Within DFT (r2SCAN), Ta2WN3 (space group R32) is found to have a directionally averaged linear coefficient of thermal expansion (CTE) at 300 K of 4.944 ×10⁻⁶ K⁻¹, a mode-averaged Grüneisen parameter at T = 300 K of 1.814, a heat capacity at constant pressure (300 K) of 117.36 J/(mol K) and an absolute entropy at 298.15 K of 113.70 J/(mol K).

GdLuAs2 (space group R-3m) was studied in DFT (r2SCAN), where its E above hull equals 4 meV/atom, its atomization energy per atom equals 5.24 eV per atom, its D(E_F) equals 0.07 per eV per atom, its band value of the electronic specific heat coefficient equals 0.68 mJ/(mol K²) and its mass per unit volume equals 8.28 g cm⁻³.

Ba5(BO3)3F (space group No. 62) was studied in DFT (r2SCAN), where its vib. entropy (50 K) equals 52 J/(mol K), its vib. entropy (100 K) equals 153 J/(mol K), its vib. entropy (200 K) equals 320 J/(mol K), its vib. entropy (298 K) equals 445 J/(mol K), its vib. entropy (600 K) equals 700 J/(mol K) and its vib. entropy (1000 K) equals 913 J/(mol K).

Within r2SCAN+rVV10, Y3BBi (space group No. 65) is found to have an E above hull of 101 meV/atom, an atomization energy per atom of 4.95 eV per atom, a D(E_F) of 0.42 per eV per atom, a band value of the electronic specific heat coefficient of 4.95 mJ/(mol K²), a mass per unit volume of 6.28 g cm⁻³ and an energy of formation including the spin-orbit interaction of -0.551 eV per atom.